Crystal  Symmetry  Functional  Remark  Threshold energy hν for an absorption coefficient of 1 per micron [eV]
As2Te2S  R-3m  an independent-particle absorption spectrum (r²SCAN+rVV10, shifted to G0W0's gap)  by direct transitions alone, 0.18 eV above the indirect gap  1.11